With r²SCAN+U, we obtain for cubic AlNpF6 in Fm-3m, No. 225 a zz component of the Al electric-field-gradient tensor in its principal axis system of 0.00 ×10²¹ V/m², a zz component of the F electric-field-gradient tensor in its principal axis system of 8.22 ×10²¹ V/m² and a ηQ(F) of 0.02. Calculations on trigonal ScMgCu2Ga2 in P-3m1, No. 164 with DFT-r2SCAN yield a zz component of the Sc electric-field-gradient tensor in its principal axis system of -0.23 ×10²¹ V/m², a ηQ(Sc) of 0.00, an abs(CQ) for Sc of 1.22 MHz, a highest ν_NQR(Sc) of 0.262 MHz, a zz component of the Mg electric-field-gradient tensor in its principal axis system of -0.95 ×10²¹ V/m² and a ηQ(Mg) of 0.00.